DFT results

GaTiV$_{2}$O$_{6}$ [R3] was studied in r2SCAN+U, where its separation of the two highest valence bands in the VBM spin channel equals 0.07 eV. Within DFT-r2SCAN, cubic perovskite RbYbF$_{3}$ is found to have a total magnetic moment per atom of 0.02 Bohr magnetons per atom. Within DFT-r2SCAN, Gd$_{2}$Mn$_{3}$Cu$_{9}$P$_{7}$ [P-6] is found to have a resistivity × MFP, worst axis of 192 ×10⁻¹⁶ Ω m² and a transport spin polarization P$_{t}$ of 21 %. Within r2SCAN+rVV10, CaLaAgTeSe2 [Cmcm] is found to have an elastic modulus c$_{44}$ of 1.2 GPa, an elastic modulus c$_{55}$ of 20.4 GPa and an elastic modulus c$_{66}$ of 20.9 GPa. Within r2SCAN+DMFT at 600 K with a fixed double counting, paramagnetic, Hf$_{4}$NbSn$_{3}$ [I4/mcm] is found to have a paramagnetic DMFT band gap of 0.0 eV, a mass enhancement m*/m from DFT+DMFT of 1.03, a coefficient of the T-linear electronic heat capacity per formula unit in DMFT of 13.6 mJ/(mol K²), an instantaneous on-site magnetic moment m$_{inst}$ (DMFT) of 1.732 μ_B and a DMFT persistent local moment of 0.12 μ_B. Hf$_{2}$Ni$_{4}$GaAl [P-3m1] was studied in DFT-r2SCAN, where its DOS at E$_{F}$ with SOC equals 0.60 per eV per atom. Rb(H$_{2}$SeO$_{3}$)(HSeO$_{3}$) [P2$_{1}$2$_{1}$2$_{1}$] was studied in r2SCAN+D3, where its ΔE$_{f}$ equals -1.12 eV/atom. Rb$_{4}$PoO [Cmcm] was studied in r2SCAN+rVV10, where its energy above the convex hull equals 16 meV per atom, its atomization energy per atom equals 2.55 eV/atom, its mass density equals 4.32 g/cc and its ΔE$_{f}$ with SOC equals -1.081 eV/atom. Within DFT-r2SCAN, HfMnZn$_{17}$ [R3m] is found to have a Fermi-level DOS projected onto Hf 5d orbitals (per eV per Hf atom) of 0.76, a Fermi-level DOS projected onto Mn 3d orbitals (per eV per Mn atom) of 0.45 and a Fermi-level DOS projected onto Zn 3d orbitals (per eV per Zn atom) of 0.006. brucite Mg(OH)2 [P-3m1] was studied in r2SCAN+rVV10, where its energy of exfoliation equals 35.2 meV Å⁻² and its exfoliation energy without dispersion correction equals 21.5 meV Å⁻². Within r2SCAN+rVV10 shifted to the HSE06 gap, NbRhS$_{4}$ [Pmn2$_{1}$] is found to have a theoretical energy difference ΔE (absorption onset minus band gap) of 0.06 eV, a direct optical absorption onset E$_{onset}$ at 10 μm⁻¹ of 0.95 eV, an absorption coefficient at 589 nm from direct transitions of 6.9 per μm and a limiting efficiency of a 0.5-micrometre-thick solar cell based on the direct absorption spectrum of 26.4 %. Within DFT-r2SCAN, AlTiTaN4 [I4/mmm] is found to have a mass density of 7.14 g/cc, a formation energy ΔE$_{cp}$ relative to the most competing phases of 284 meV per atom, an atomization energy per atom of 6.29 eV/atom and a D(E$_{F}$) of 0.25 per eV per atom. CaIr$_{2}$B$_{2}$ [Fddd] was studied in DFT-r2SCAN, where its G equals 64.6 GPa, its modulus of elasticity in tension equals 174 GPa, its Poisson's ratio (μ) equals 0.35, its mass density equals 10.1 g/cc, its bulk modulus equals 187 GPa and its Ranganathan–Ostoja-Starzewski anisotropy index equals 1.6. Within DFT-HSE06, GdCoOsSi$_{2}$ [I-4m2] is found to have a theoretical energy band gap of 0.00 eV. Pd6AuIn [P-6m2] was studied in DFT-r2SCAN, where its mean Bader charge on palladium atoms equals -0.11 e, its mean Bader charge on gold atoms equals -0.17 e and its mean Bader charge on indium atoms equals 0.86 e. H-lanthanum borate [P2$_{1}$/m] was studied in r2SCAN+U ΔSCF, scaled to measurement, where its estimated position of the lowest-energy 4f–5d absorption of trivalent cerium equals 3.69 eV. Sr$_{2}$Mg$_{4}$AgAu$_{3}$ [P-4m2] was studied in DFT-r2SCAN, where its volume-normalized absorption cross section of a small nanosphere in water (400–700 nm) equals 26 μm²/μm³ and its volume-normalized absorption cross section of a small nanosphere in water (700–1350 nm) equals 3.3 μm²/μm³. Within r2SCAN+U, the (100) face of K2NiF4-type Sr$_{2}$MnO$_{4}$ (top layer Sr$_{2}$MnO$_{4}$, then Sr$_{2}$MnO$_{4}$, from the bulk band edges) is found to have a surface ionization potential (IP) of 4.47 eV. KMnO4 [Pnma] was studied in DFT-HSE06, where its theoretical minimum vertical gap between the valence and conduction bands equals 3.35 eV and its theoretical SOC-corrected band gap equals 3.32 eV. Na$_{3}$MnRh$_{2}$Se$_{6}$ [C2/m] was studied in DFT-r2SCAN, where its site-resolved magnetic moment (Mn) equals 3.95 μ_B. non-crystalline 74.2HfO$_{2}$-25.8Ta$_{2}$O$_{5}$ (mol%) was studied in DFT-r2SCAN (remark: a learned potential made the glass), where its zero-frequency dielectric constant equals 19.015. CdI2-type hafnium diselenide (+1.12% shear, axes [11-20] and [1-100]) was studied in ωB97X, where its theoretical energy band gap equals 5.26 eV. Experimentally, unstrained HfSe2 (CdI2 type, P-3m1) has a band gap of 1.13 eV (indirect, optical absorption). YRhPd$_{2}$B [P4/mmm] was studied in DFT-r2SCAN, where its average imaginary part of the interband relative permittivity (800–2500 nm) equals 16. Ti$_{2}$PdNi$_{2}$ [P4/mbm] was studied in EAM (force field), where its bulk modulus B$_{0}$ equals 123 GPa.